crystal  space group  theory  spin moment at the Mn site [μ_B]  spin moment at the Ni site [μ_B]  observed
MnNi  P4/mmm  BEEF-vdW  3.31  0.00  MnNi (tetragonal, P4/mmm): ordered moment 4 μB (for Mn, 0 K)